Calculated properties

[HSE06] zinc-blende GaAs, boron-for-gallium substitution next to a beryllium-for-gallium substitution (remark: shallow levels aren't counted): charge state stable across the entire band gap = -1 e
[HSE06] diamond-cubic Ge in Fd-3m, Sn on Ge's site next to interstitial Li (remark: shallow levels aren't counted): charge state stable across the entire band gap = 1 e